We ran r2SCAN on Y5FeAg2 [#55] and found that its mean spins within spheres (Fe) is 2.26 μB. We ran r2SCAN on YSc2Mg3 [#123] and found that its mean spins within spheres (Sc) is 0.29 μB.